We ran r2SCAN meta-GGA on SrYZn10 (space group Pmmm) and found that its plasma energy ħω_p is 5.10 eV, its Fermi-surface rms average of vF is 7.56 ×10⁵ m/s, its ρλ is 15.1 ×10⁻¹⁶ Ω m², its minimum plasma frequency is 4.42 eV, its plasma frequency along the direction where it is highest is 5.86 eV and its electrical resistivity times electron mean free path (ρ·λ) for transport along the best axis is 12.7 ×10⁻¹⁶ Ω m².
We ran r2SCAN meta-GGA on AlInBi4Se8 (space group P2/m) (-2% uniaxial strain along [100]) and found that its largest In–ligand distance in the first coordination shell is 2.837 Å and its mean ε_trans is 0.915 %.
When red bronze KMo3O9 is calculated with B3LYP, the m_spin(Mo) is 0.00 Bohr magnetons.
When As2Se5 (space group Fdd2) is calculated with r2SCAN+rVV10 shifted to the HSE06 gap, the refractive index along the a axis at 589 nm is 3.02, the nb(589 nm) is 2.83 and the real part of the refractive index for E ∥ c at 589 nm is 2.87. When As2Se5 (amorphous, glass) is measured, the refractive index is 2.653 (at 5000 nm).
We ran r2SCAN+D3(BJ) on InP (space group P4/nmm) and found that its D_calc is 5.484 g/cc, its mean distance to the closest neighbouring atom is 2.664 Å, its a is 4.525 Å, its lattice parameter c is 4.312 Å and its average distance from the P site to its 4 nearest neighbors is 2.664 Å. As measured, InP (cubic, F-43m) has a density of 4.81 g/cm³ (300 K).
We ran r2SCAN meta-GGA on V2WC2 (space group R3m) and found that its atomic volume is 10.5 Å^3/atom.
When PdAu2Zn6 (space group Immm) is calculated with r2SCAN meta-GGA, the Pd-site Vzz is -3.40 ×10²¹ V/m², the EFG asymmetry parameter η at the Pd site is 0.35, the magnitude of the Pd quadrupole coupling constant is 54.3 MHz and the highest zero-field quadrupole resonance frequency of the Pd nuclei is 15.9 MHz.
We ran HSE06 with spin–orbit coupling on AgCuCdSiSe4 (space group I-4) and found that its σaa/τ at zero doping and T = 900 K is 0.0017 ×10¹⁸ per Ω m s and its intrinsic σ/τ along c at 900 K is 0.0015 ×10¹⁸ per Ω m s.
We ran HSE06 with spin–orbit coupling on holes in the valence band of Sc2SiO4(CO3) (space group P-1) (remark: The holes are so heavy that they may hop rather than move in bands, which the calculation assumes) and found that its S (600 K, doping 1e+18 cm⁻³) is 781 μV K⁻¹, its S (600 K, doping 1e+19 cm⁻³) is 582 μV K⁻¹, its S (600 K, doping 1e+20 cm⁻³) is 384 μV K⁻¹ and its S (600 K, doping 1e+21 cm⁻³) is 183 μV K⁻¹.
When non-crystalline Si0.79Al0.21O1.111N0.523 is calculated with r2SCAN+rVV10 (remark: a learned potential made the glass), the mean Born effective charge of aluminum is 2.74 e, the mean Born effective charge of nitrogen is -2.13 e, the mean Born effective charge of oxygen is -1.79 e and the mean Born effective charge of silicon is 3.20 e.
We ran r2SCAN meta-GGA on Sc2RuPtGa4 (space group Amm2) and found that its g(EF) is 0.62 per eV per atom.
When CuIn2Bi (space group R3m) ((0001) plane strained biaxially by +1.2%) is calculated with r2SCAN meta-GGA, the atomic volume is 25.0 Å^3/atom.
When SrCa2SnN (space group P4/mmm) is calculated with r2SCAN+rVV10, the average partial charge on strontium by Bader partitioning is 1.32 e, the average partial charge on calcium by Bader partitioning is 1.37 e, the average partial charge on tin by Bader partitioning is -2.06 e and the average partial charge on nitrogen by Bader partitioning is -2.00 e.
When SrInPuCl6 (space group P-31c) is calculated with r2SCAN+rVV10, the total magnetic moment per atom is 0.56 μ_B/atom.
We ran r2SCAN meta-GGA on ScAu2Sb (space group P4/mmm) (remark: metallic, and in good metals electrons carry most of the heat) and found that its B/G ratio is 4.35, its longitudinal speed of sound is 3.41 km s⁻¹, its transverse sound velocity is 1.43 km s⁻¹, its average sound velocity is 1.62 km s⁻¹, its Debye temperature is 178 K and its κph,min is 0.48 W/(m·K).
When Ni2B (space group Cmce) is calculated with r2SCAN meta-GGA, the total magnetic moment per atom is 0.00 μ_B/atom.